First-principles data

LaIn2Ge (space group P4mm) by r²SCAN -> ΔE_hull 8 meV per atom, cohesive energy (E_coh) 3.73 eV/atom, DOS at E_F 0.31 per eV per atom, bare Sommerfeld coefficient 2.88 mJ/(mol K²), density ρ 6.98 g cm⁻³
Pt2PdSi (space group Cmcm) by r²SCAN -> ΔE_hull 29 meV per atom, cohesive energy (E_coh) 5.61 eV/atom, DOS at E_F 0.41 per eV per atom, bare Sommerfeld coefficient 3.88 mJ/(mol K²), density ρ 14.74 g cm⁻³, formation energy with SOC -0.551 eV/atom
Ca2NbPt3Si4 (space group P-4m2) by r²SCAN -> ΔE_hull 68 meV per atom, cohesive energy (E_coh) 5.52 eV/atom, DOS at E_F 0.40 per eV per atom, bare Sommerfeld coefficient 9.4 mJ/(mol K²), density ρ 8.05 g cm⁻³, formation energy with SOC -0.886 eV/atom
K3Pd3P2 (space group R-3m) by r²SCAN -> ΔE_hull 0.0 meV per atom, cohesive energy (E_coh) 3.21 eV/atom, DOS at E_F 0.47 per eV per atom, bare Sommerfeld coefficient 8.88 mJ/(mol K²), density ρ 4.36 g cm⁻³
ZrTi3In2N2 (space group P3m1) by r²SCAN -> ΔE_hull 20 meV per atom, cohesive energy (E_coh) 5.46 eV/atom, DOS at E_F 0.45 per eV per atom, bare Sommerfeld coefficient 8.40 mJ/(mol K²), density ρ 6.76 g cm⁻³
CaPd (space group Cmcm) by r²SCAN -> ΔE_hull 0.0 meV per atom, cohesive energy (E_coh) 3.76 eV/atom, DOS at E_F 0.30 per eV per atom, bare Sommerfeld coefficient 1.42 mJ/(mol K²), density ρ 5.24 g cm⁻³
Y6RhSe3S2 (space group C2/m) by r²SCAN -> ΔE_hull 9 meV per atom, cohesive energy (E_coh) 5.55 eV/atom, DOS at E_F 0.40 per eV per atom, bare Sommerfeld coefficient 11.3 mJ/(mol K²), density ρ 5.60 g cm⁻³
Sr3ZnAl3 (space group C2/m) by r²SCAN -> ΔE_hull 43 meV per atom, cohesive energy (E_coh) 2.75 eV/atom, DOS at E_F 0.50 per eV per atom, bare Sommerfeld coefficient 8.19 mJ/(mol K²), density ρ 3.31 g cm⁻³